{"compound": "amorphous Si73P16B11 oxide", "method": "r2SCAN+rVV10", "remark": "a learned potential made the glass", "specific heat capacity in the harmonic approximation at 100 K [kJ/(kg K)]": 0.271, "specific heat capacity in the harmonic approximation at 150 K [kJ/(kg K)]": 0.418, "specific heat capacity in the harmonic approximation at 200 K [kJ/(kg K)]": 0.544, "specific heat capacity in the harmonic approximation at 250 K [kJ/(kg K)]": 0.651, "specific heat capacity in the harmonic approximation at 300 K [kJ/(kg K)]": 0.742, "specific heat capacity in the harmonic approximation at 400 K [kJ/(kg K)]": 0.884}